First-principles data

## Ba2ZnP2 (Ibam), carriers: both
HSE06 hybrid DFT results
smallest HSE06 direct gap between the first and second conduction bands near the band edge: 0.11 eV
min[E_CB2(k) − E_CB1(k)] for k near the CBM (HSE06, up to 5 eV): 0.11 eV
mh* in the lightest direction (HSE06): 0.20 m_0
HSE06-calculated hole mass mh along the highest-mass direction: 13.86 m_0
hole density-of-states effective mass (HSE06): 2.82 m_0
assured HSE06 hole DOS effective mass: 2.80 m_0